Simulation summary

Mo1 Si1 Sn1(0001) surface (P3212), 7.0 Å film by PBEsol => avg. NN distance rNN 2.556 Å, extent of the slab's atomic coordinates along the surface normal 5.306 Å, shortest interatomic distance 2.462 Å
rock salt CeTe(001) surface, 6.2 Å film by PBEsol => avg. NN distance rNN 3.131 Å, extent of the slab's atomic coordinates along the surface normal 3.725 Å, shortest interatomic distance 3.131 Å
H1 Si3 Sn1, atomically thin sheet, with Cl for the outermost H by PBEsol => avg. NN distance rNN 2.299 Å, z_max − z_min of the atomic positions 15.59 Å, substituent–host nearest-neighbor distance in the film 2.063 Å
Ge1 O4 Zn2(110) surface (I-42d), 12.6 Å film by PBEsol => avg. NN distance rNN 1.813 Å, extent of the slab's atomic coordinates along the surface normal 12.42 Å, shortest interatomic distance 1.721 Å
B2 Nb1 Ta1 (P-6m2), on the lattice of TaNbC2 by r2SCAN => avg. NN distance rNN 2.134 Å, average nearest-neighbor distance at the 5-coordinate B site 2.166 Å
AuPd2AgSn2 (P-3m1), on the lattice of AuPd2InSn2 by PBEsol => avg. NN distance rNN 2.808 Å, average nearest-neighbor distance at the 6-coordinate Ag site 2.845 Å
zinc blende AlAs, -2.4% biaxial strain in the (110) plane, other dimensions held by PBEsol => avg. NN distance rNN 2.412 Å, smallest first-neighbour distance of aluminum 2.412 Å, d_max from Al to its first coordination shell 2.424 Å
AlSb (F-43m), +5.4% shear strain between [001] and [110] by PBEsol => avg. NN distance rNN 2.641 Å, smallest first-neighbour distance of antimony 2.641 Å, d_max from Sb to its first coordination shell 2.693 Å
In2Si2O7 (C2/m), +3% biaxial strain in the (100) plane, other dimensions held by LDA => avg. NN distance rNN 1.741 Å, smallest first-neighbour distance of indium 2.147 Å, d_max from In to its first coordination shell 2.246 Å
Pb4S2SeTe (R3m), (11-20) surface, 4.4 Å film by PBE => avg. NN distance rNN 2.804 Å, extent of the slab's atomic coordinates along the surface normal 2.514 Å, shortest interatomic distance 2.726 Å
ScInAlN3 (P3m1), +3% uniaxial strain along [0001], other dimensions held by PBEsol => avg. NN distance rNN 2.189 Å, smallest first-neighbour distance of indium 2.295 Å, d_max from In to its first coordination shell 2.332 Å
wurtzite CdS(10-10) surface, 3.6 Å film by PBEsol => avg. NN distance rNN 2.443 Å, extent of the slab's atomic coordinates along the surface normal 1.719 Å, shortest interatomic distance 2.443 Å
B2 Pd1 W2 (Immm), on the lattice of W2CoB2 by PBEsol => avg. NN distance rNN 2.014 Å, average nearest-neighbor distance at the 4-coordinate Pd site 2.119 Å
Cu1 Mo1 (P4/mmm), on the lattice of AuCu by r2SCAN => avg. NN distance rNN 2.694 Å, average nearest-neighbor distance at the 12-coordinate Mo site 2.747 Å
ZB GaAs, +2.25% shear strain between [110] and [001] by PBEsol => avg. NN distance rNN 2.453 Å, smallest first-neighbour distance of arsenic 2.453 Å, d_max from As to its first coordination shell 2.475 Å
Ge2 Pd1 Pt1(100) surface (Pmn21), 7.3 Å film by PBEsol => avg. NN distance rNN 2.463 Å, extent of the slab's atomic coordinates along the surface normal 5.552 Å, shortest interatomic distance 2.431 Å
moncheite (PtTe2), (10-10) slab, 10.5 Å film by PBE => avg. NN distance rNN 2.672 Å, extent of the slab's atomic coordinates along the surface normal 9.123 Å, shortest interatomic distance 2.672 Å
Co1 Fe2 Pd1(110) surface (P4/mmm), 7.8 Å film by PBE => avg. NN distance rNN 2.469 Å, extent of the slab's atomic coordinates along the surface normal 5.909 Å, shortest interatomic distance 2.390 Å
Al1 Ga2 P3(100) surface (I-4m2), 7.7 Å film by PBEsol => avg. NN distance rNN 2.332 Å, extent of the slab's atomic coordinates along the surface normal 6.245 Å, shortest interatomic distance 2.317 Å
famatinite Cu3SbS4 (I-42m), +0.75% shear strain between [110] and [001] by PBEsol => avg. NN distance rNN 2.285 Å, smallest first-neighbour distance of copper 2.259 Å, d_max from Cu to its first coordination shell 2.264 Å
Sc2PC2 (I4/mmm), on the lattice of Sc2BC2 by r2SCAN => avg. NN distance rNN 1.836 Å, average nearest-neighbor distance at the 2-coordinate P site 1.682 Å
Co2 Mo1 Ru1 (P4/mmm), on the lattice of TaRuCo2 by PBEsol => avg. NN distance rNN 2.604 Å, average nearest-neighbor distance at the 12-coordinate Mo site 2.607 Å
B27 TiSi(001) surface, 4.9 Å film by LDA => avg. NN distance rNN 2.436 Å, extent of the slab's atomic coordinates along the surface normal 4.286 Å, shortest interatomic distance 2.356 Å
C1 Hf1 N1 Ta1 (P3m1), on the lattice of TaNbCN by PBEsol => avg. NN distance rNN 2.215 Å, average nearest-neighbor distance at the 6-coordinate Hf site 2.263 Å